DFT results

Compound; Symmetry; Method; Result
Pb2FePuO8; Cmmm; r2SCAN+U; "E_above_hull 86 meV per atom; ρ 8.72 g cm⁻³"
C8H5ClN2O; P21/c; r2SCAN+rVV10; "E_above_hull 277 meV per atom; atomisation energy per atom 5.26 eV/atom; ρ 1.72 g cm⁻³"
LiSGaF (LiSrGaF6); -; DFT (r2SCAN); "E_above_hull 0.0 meV per atom; atomisation energy per atom 4.72 eV/atom; ρ 3.89 g cm⁻³"
CaAg2SnS4; I222; DFT (r2SCAN); "E_above_hull 53 meV per atom; atomisation energy per atom 3.67 eV/atom; ρ 4.40 g cm⁻³; formation energy per atom including spin-orbit coupling -0.801 eV/atom"